DFT results

At the hybrid DFT (HSE06) level, Bi$_{4}$SnS$_{7}$ (Cm, #8) (-1.5% axial strain in the [100] direction) shows a distance from S to its farthest first-shell neighbor of 3.097 Å and an average Poisson strain of 0.412 %.